- CuCo2Nb in Fm-3m, in the NbCo2Al lattice: DFT (PBEsol) lowest zone-center optical phonon frequency (negative if imaginary) 182.8 cm-1